Simulation summary

At the r2SCAN+rVV10 level, ThGeS [No. 129] shows a total solar absorptance of a smooth, flat surface of 50 %, a −ε′/ε″ (633 nm) of 0.00, a reflectance (633 nm) of 43 %, a visible light transmittance of a film 10 nm thick of 38 %, a reflectance contrast between polarisations at 633 nm of 2 points and a ratio of the second-largest to the largest principal plasma energy of 1.

At the r2SCAN+rVV10 level, Bi₂SrLiBr [No. 129] shows a total solar absorptance of a smooth, flat surface of 34 %, a −ε′/ε″ (633 nm) of 5.43, a reflectance (633 nm) of 70 %, a visible light transmittance of a film 10 nm thick of 80 % and a reflectance contrast between polarisations at 633 nm of 73 points.

At the r2SCAN+rVV10 level, Li₂SbTe₉ [No. 164] shows a total solar absorptance of a smooth, flat surface of 28 %, a −ε′/ε″ (633 nm) of 0.70, a reflectance (633 nm) of 65 %, a visible light transmittance of a film 10 nm thick of 27 %, a reflectance contrast between polarisations at 633 nm of 10 points and a ratio of the second-largest to the largest principal plasma energy of 1.

According to r2SCAN+rVV10, LuTe3 [Cmcm] has a total solar absorptance of a smooth, flat surface of 42 %, a −ε′/ε″ (633 nm) of 1.38, a reflectance (633 nm) of 65 %, a visible light transmittance of a film 10 nm thick of 74 % and a reflectance contrast between polarisations at 633 nm of 59 points.

At the r2SCAN meta-GGA level, Pd₄Ba₂Sb₂S [No. 164] shows a total solar absorptance of a smooth, flat surface of 51 %, a −ε′/ε″ (633 nm) of 0.14, a reflectance (633 nm) of 50 %, a visible light transmittance of a film 10 nm thick of 52 %, a reflectance contrast between polarisations at 633 nm of 4 points and an average interband ε_2 from 800 to 2500 nm of 18.1.

At the r2SCAN meta-GGA level, SrCu2As2 [I4/mmm] shows a total solar absorptance of a smooth, flat surface of 52 %, a −ε′/ε″ (532 nm) of 0.00, a reflectance (532 nm) of 48 %, a visible light transmittance of a film 10 nm thick of 48 % and a reflectance contrast between polarisations at 532 nm of 37 points.

At the r2SCAN meta-GGA level, In₄PdCa [No. 63] shows a total solar absorptance of a smooth, flat surface of 29 %, a −ε′/ε″ (633 nm) of 0.67, a reflectance (633 nm) of 71 %, a visible light transmittance of a film 10 nm thick of 21 % and a reflectance contrast between polarisations at 633 nm of 4 points.

At the r2SCAN+rVV10 level, BiBaPo₈ [No. 166] shows a total solar absorptance of a smooth, flat surface of 21 %, a −ε′/ε″ (532 nm) of 5.12, a reflectance (532 nm) of 92 %, a visible light transmittance of a film 10 nm thick of 20 % and a reflectance contrast between polarisations at 532 nm of 4 points.

According to r2SCAN meta-GGA, Sn₄RaCs [No. 216] has a total solar absorptance of a smooth, flat surface of 27 %, a −ε′/ε″ (555 nm) of 1.00, a reflectance (555 nm) of 63 %, a visible light transmittance of a film 10 nm thick of 47 %, a reflectance contrast between polarisations at 555 nm of 0 points and a ratio of the second-largest to the largest principal plasma energy of 1.

At the r2SCAN meta-GGA level, Tc₃ScC [No. 221] shows a total solar absorptance of a smooth, flat surface of 45 %, a −ε′/ε″ (633 nm) of 0.00, a reflectance (633 nm) of 42 %, a visible light transmittance of a film 10 nm thick of 25 %, a reflectance contrast between polarisations at 633 nm of 0 points and an average interband ε_2 from 800 to 2500 nm of 24.6.

At the r2SCAN+rVV10 level, YGeI [P-3m1] shows a total solar absorptance of a smooth, flat surface of 52 %, a −ε′/ε″ (633 nm) of 0.00 and a reflectance (633 nm) of 45 %.

At the r2SCAN+rVV10 level, LuTe [No. 194] shows a total solar absorptance of a smooth, flat surface of 44 %, a −ε′/ε″ (532 nm) of 0.34, a reflectance (532 nm) of 39 % and a visible light transmittance of a film 10 nm thick of 57 %.